DFT results

BaIn2La2S7 (Pbam, No. 55), p-type carriers by r2SCAN + spin-orbit coupling -> thermoelectric power at 900 K and a carrier density of 1e+18 cm⁻³ 722 μV/K, thermoelectric power at 900 K and a carrier density of 1e+19 cm⁻³ 524 μV/K, thermoelectric power at 900 K and a carrier density of 1e+20 cm⁻³ 331 μV/K, thermoelectric power at 900 K and a carrier density of 1e+21 cm⁻³ 160 μV/K
Ba3Ga3NbSi2O14 (P321), start: r²SCAN by G0W0 from r2SCAN -> G0W0-corrected r2SCAN minimum direct band gap 6.03 eV, smallest vertical gap minus band gap by single-shot GW on r2SCAN orbitals 0.09 eV